With PBEsol+DMFT, we obtain for tetragonal Cr₄C₅ in I4/m an electronic heat capacity coefficient γ of 21.690 mJ/(mol K²).
Calculations on VPt3 in Pm-3m (+2% uniaxial strain along [111]) with PBEsol+DMFT yield an electronic heat capacity coefficient γ of 43.76 mJ/(mol K²).
Calculations on hexagonal Cu₂Ni₃La in P6/mmm with PBEsol+DMFT yield an electronic heat capacity coefficient γ of 12.090 mJ/(mol K²). As measured, it has a Sommerfeld coefficient of 16.14 mJ/(mol K²) (Haucke compound, polycrystal, low-temperature calorimetry).
With PBEsol+DMFT, we obtain for a (111) film of Zn₂Pd₆B (slab thickness of about 9 Å, indexed in the ordered cell, Pd atoms nearest the surface replaced with Rh) an electronic heat capacity coefficient γ of 21.726 mJ/(mol K²).
Calculations on rhombohedral Ti₃Y₅N₈ in R3̄m ([11̄00] axis strained uniaxially by +1.6%) with PBEsol+DMFT yield an electronic heat capacity coefficient γ of 13.68 mJ/(mol K²).
With PBEsol+DMFT, we obtain for tetragonal FeLaGe in P4/nmm an electronic heat capacity coefficient γ of 10.713 mJ/(mol K²).
Calculations on HfVSi in P-62m with PBEsol+DMFT yield an electronic heat capacity coefficient γ of 21.621 mJ/(mol K²).
With PBEsol+DMFT, we obtain for trigonal SnGaCr₂V₂C₂ in P3m1 (1:1 superlattice) an electronic heat capacity coefficient γ of 18.904 mJ/(mol K²).
With PBEsol+DMFT, we obtain for tetragonal CoMn₃ in P4̄m2 an electronic heat capacity coefficient γ of 22.992 mJ/(mol K²).
Calculations on hexagonal Mn₂CSb in P6₃/mmc with PBEsol+DMFT yield an electronic heat capacity coefficient γ of 40.44 mJ/(mol K²).
With PBEsol+DMFT, we obtain for trigonal Ga₂Pt₂Rh in P3̄m1 an electronic heat capacity coefficient γ of 2.435 mJ/(mol K²).
Calculations on ZrTaNi4 in F-43m with PBEsol+DMFT yield an electronic heat capacity coefficient γ of 18.570 mJ/(mol K²).
With PBEsol+DMFT, we obtain for tetragonal Al₄Co₅Ge in P4/mmm ([001] axis strained uniaxially by -0.5%) an electronic heat capacity coefficient γ of 23.08 mJ/(mol K²).
With PBEsol+DMFT, we obtain for MoAs in P63/mmc an electronic heat capacity coefficient γ of 3.022 mJ/(mol K²).
With PBEsol+DMFT, we obtain for monoclinic TiNi in P2₁/m an electronic heat capacity coefficient γ of 2.870 mJ/(mol K²).
Calculations on orthorhombic Ni₅Ge in Cmme with PBEsol+DMFT yield an electronic heat capacity coefficient γ of 27.798 mJ/(mol K²).
With PBEsol+DMFT, we obtain for orthorhombic Ir₂Ti in Cmmm an electronic heat capacity coefficient γ of 4.245 mJ/(mol K²).
With PBEsol+DMFT, we obtain for cubic ZnFe₄Ta in F4̄3m an electronic heat capacity coefficient γ of 48.426 mJ/(mol K²).
With PBEsol+DMFT, we obtain for orthorhombic AlMn₃Nb₂ in Cmmm an electronic heat capacity coefficient γ of 56.556 mJ/(mol K²).
With PBEsol+DMFT, we obtain for cubic Co₄RhHf in F4̄3m (in the NbRhCo₄ lattice) an electronic heat capacity coefficient γ of 70.32 mJ/(mol K²).
Calculations on Hf3Fe2Ni in I4/mmm with PBEsol+DMFT yield an electronic heat capacity coefficient γ of 11.676 mJ/(mol K²).
Calculations on Hf2RhAu3 in P4mm with PBEsol+DMFT yield an electronic heat capacity coefficient γ of 6.762 mJ/(mol K²).
With PBEsol+DMFT, we obtain for orthorhombic WVCN in Pmn2₁ (in the NbWCN lattice) an electronic heat capacity coefficient γ of 1.172 mJ/(mol K²).
With PBEsol+DMFT, we obtain for hexagonal AuNb₂C in P6₃/mmc an electronic heat capacity coefficient γ of 5.612 mJ/(mol K²).